Simulation summary

ordered KIn₀.₅Al₀.₅Te₂ (I-42m, No. 121); r²SCAN+rVV10; E_f -0.9 eV per atom
LiMo₃Se₃ (Imma, No. 74); r²SCAN+rVV10; E_f -0.7 eV per atom
Sr₂Y₂Cu₅Si (R3m, No. 160); r2SCAN; E_f -0.3 eV per atom
CsCaLaTe₃ (Cmcm, No. 63); r2SCAN; E_f -1.7 eV per atom